With r²SCAN, we obtain for YNbRu₂ (Fm3̄m) a heat of formation of -0.31 eV atom⁻¹. Calculations on Zr₃Sb₂ (R3̄m) with GGA-PBEsol yield a heat of formation of -0.52 eV atom⁻¹. With r²SCAN+U, we obtain for Ca₂MgFeSi₄O₁₂ (C2) a heat of formation of -3.10 eV atom⁻¹. Calculations on yttrium phosphate (P6₂22) with r²SCAN yield a heat of formation of -3.10 eV atom⁻¹. Calculations on Cr₄Ga (I4/m) with PET-OMat-S (machine-learned potential) yield a heat of formation of 0.01 eV atom⁻¹. With r²SCAN, we obtain for Ca₂Ag₄In₃ (Cmce) a heat of formation of -0.31 eV atom⁻¹. With r²SCAN, we obtain for Mg₂ScCr₃Se₈ (R3̄m) a heat of formation of -1.21 eV atom⁻¹. With r²SCAN, we obtain for LuRhAl (Pnma) a heat of formation of -0.98 eV atom⁻¹. Calculations on Zr₃Ru (Immm) with SCAN+rVV10 yield a heat of formation of -0.37 eV atom⁻¹. With r²SCAN+rVV10, we obtain for Cs₃LaPu₂S₆ (C2/m) a heat of formation of -2.03 eV atom⁻¹. Calculations on K₃PrDy₂S₆ (C2/m) with r²SCAN+rVV10 yield a heat of formation of -2.18 eV atom⁻¹. With GGA-PBEsol, we obtain for NbPt2 (I4/mmm) a heat of formation of -0.68 eV atom⁻¹. With r²SCAN, we obtain for YIrSi₂ (Cmcm) a heat of formation of -1.01 eV atom⁻¹. Calculations on Y2UC3 (C2/m) with HSE yield a heat of formation of -0.47 eV atom⁻¹. With r²SCAN, we obtain for PdPt₃Zn₄ (I4/mmm) a heat of formation of -0.63 eV atom⁻¹. Calculations on La2Mg12In7 (P-3) with r²SCAN yield a heat of formation of -0.25 eV atom⁻¹. Calculations on C6H6N2OTe2 (P21) with r²SCAN+D3(BJ) yield a heat of formation of 0.02 eV atom⁻¹. Calculations on AlGeSe (R3̄m) with rev-vdW-DF2 yield a heat of formation of -0.51 eV atom⁻¹. Calculations on Y₂Pt₆B (Fm3̄m) with SevenNet-l3i5 (machine-learned potential) yield a heat of formation of -0.99 eV atom⁻¹. With MS2, we obtain for B2 TiOs a heat of formation of -0.73 eV atom⁻¹. With r²SCAN, we obtain for La₂Ag₄ZnGa₃ (P4̄m2) a heat of formation of -0.38 eV atom⁻¹. Calculations on Rb₃AsSe₁₆ (Fd3̄) with r²SCAN+rVV10 yield a heat of formation of -0.41 eV atom⁻¹. Calculations on In₃Al₂SbS₆ (C2/m) with PET-MAD-S 1.6 (machine-learned potential) yield a heat of formation of -0.69 eV atom⁻¹. With r²SCAN, we obtain for Rh₂ZnIn (Fm3̄m) a heat of formation of -0.51 eV atom⁻¹.